{"formula": "Ga2O3", "case": "Ge migration by the vacancy mechanism, β-phase, on Ga's site, paired with a vacancy of Ga, charge -2", "xc": "r2SCAN meta-GGA", "remark": "this method missed its lab check", "migration barrier along [0 1 0] [eV]": 2.86}
{"formula": "orthorhombic Zn2TiON2", "sg": "Cmc21, No. 36", "case": "interstitial zinc (Zn_i) diffusion, ion charge: 2, path: the easiest", "xc": "r²SCAN on a learned potential's paths", "migration barrier [eV]": 0.18}
{"formula": "monoclinic AgPO3", "sg": "P21/c, No. 14", "case": "interstitial silver (Ag_i) diffusion, ion charge: 1, path: the easiest", "xc": "HSE06 on a learned potential's paths", "migration barrier [eV]": 0.27}
{"formula": "monoclinic HfO2", "sg": "P21/c, No. 14", "case": "interstitial nickel (Ni_i) diffusion, monoclinic, neutral", "xc": "r2SCAN meta-GGA", "migration barrier in the (1 0 0) plane [eV]": 1.83, "upper limit on E_mig for 3D diffusion [eV]": 3.07}
{"formula": "ZnS", "case": "Sn migration by the interstitial mechanism, zinc-blende, charge +2", "xc": "r2SCAN meta-GGA", "remark": "In r2SCAN a form with the displaced host atom further from the guest, or the host further rearranged, lies up to 0.2 eV below the lowest compact form; this method missed its lab check", "energy barrier for migration in three dimensions [eV]": 0.34}
{"formula": "tetragonal TiO2", "sg": "P42/mnm, No. 136", "case": "interstitial silver (Ag_i) diffusion, rutile, +2 charge state, unpaired electrons: 1", "xc": "r2SCAN meta-GGA", "remark": "The test that the top is a first-order saddle didn't settle", "migration barrier along [0 0 1] [eV]": 0.44, "upper limit on E_mig for 3D diffusion [eV]": 0.78}
{"formula": "trigonal SiO2", "sg": "P3221, No. 154", "case": "interstitial germanium (Ge_i) diffusion, α-quartz, +2 charge state", "xc": "r2SCAN meta-GGA", "migration barrier along [0 0 1] [eV]": 0.17, "upper limit on E_mig for 3D diffusion [eV]": 1.30}
{"formula": "hexagonal GaN", "sg": "P63mc, No. 186", "case": "vacancy-mediated magnesium diffusion on the gallium sublattice, wurtzite, -4 charge state", "xc": "r2SCAN meta-GGA", "remark": "The guest and the vacancy have formal charges of one sign, so they may repel, and be kept together only by the definition", "migration barrier in the (0 0 1) plane [eV]": 2.22, "highest solute-jump saddle-point energy Esp [eV]": 1.86, "upper limit on E_mig for 3D diffusion [eV]": 2.49}